Simulation summary

We ran MACE-MPA-0 (machine-learned potential) on SiZr2N in Immm, No. 71 and found that its lowest zone-center optical phonon frequency (negative if imaginary) is 97.82 cm-1. When URh2Ge2 in I4/mmm, No. 139 (+2.4% uniaxial strain along [100]) is calculated with hybrid DFT (HSE06), the average DOS within approximately ±0.4 eV of the Fermi level is 0.331 states/eV per atom and the largest local spin magnetic moment μ_spin is 2.372 Bohr magnetons.